Computed values

According to r2SCAN, Fe2Co (I4/mmm) has an average volume per atom of 11.5 Å³ per atom.